Simulation summary

the FeHfP (100) surface [#62] (half a layer of Hf termination above Fe) was studied in DFT (r2SCAN), where its vacuum work function equals 3.94 eV.
Hf₃Sr₂₄GeO₃₂ [#221] was studied in DFT (r2SCAN), where its computed band gap equals 3.35 eV.